MACE-MPA-0+D3(BJ) (machine-learned potential) run on wurtzite cadmium selenide (P6_3mc) finished: unit cell volume = 115.9 Å³, number of formula units Z = 2
DFT-LDA run on CsRbV2N4 (F-43m) finished: unit cell volume = 541.8 Å³, number of formula units Z = 4
HISS run on Y8Co3IrPd2 (Pm) finished: volume of the conventional unit cell (14 atoms) = 306.5 Å³
r2SCAN meta-GGA run on Zr3O2 (P3_121) finished: conventional cell volume = 227.4 Å³, number of formula units Z = 3
r²SCAN+rVV10 run on ZrAu2Zn (Fm-3m) finished: volume of the conventional unit cell (16 atoms) = 280.8 Å³, volume per atom = 17.55 Å³
HSE06 hybrid DFT run on MgYAlGe2 (P3m1) finished: unit cell volume (Z = 1) = 108.9 Å³
rVV10 run on Re4S5Se3 (Cm) finished: unit cell volume = 469.1 Å³, number of atoms in the cell = 24
r2SCAN meta-GGA run on Cu2CdSiTe4 (Aem2) finished: cell volume V (32 atoms) = 906.1 Å³